Simulation summary

Ag2HgSnSe2S2 (C2); r2SCAN+rVV10; elastic stiffness constant C11 55.2 GPa; elastic stiffness constant C12 35.0 GPa; elastic stiffness constant C13 32.5 GPa; elastic stiffness constant C22 47.8 GPa; elastic stiffness constant C23 39.4 GPa; elastic stiffness constant C33 63.7 GPa
orthorhombic LiVPO5; LDA (remark: doubtful: it includes the strain energy of another functional's geometry); formation energy -2.61 eV/atom
Sr3CrN4 (Pbca, no. 61); r²SCAN; V_zz at the Cr nucleus -1.20 ×10²¹ V/m²; EFG asymmetry parameter η at the Cr site 0.69; modulus of the chromium nuclear quadrupole coupling e²Qq/h 4.34 MHz; highest nuclear quadrupole resonance frequency of chromium 2.34 MHz
Y6GeAs2S3 (C2/m); r²SCAN; interband ε_2 at 3 eV 7.1; interband ε_2 at 5 eV 7.1